Computed values

SrCeTi$_{2}$O$_{6}$ (#121) by r2SCAN+U → spin polarisation at the Fermi level -91 %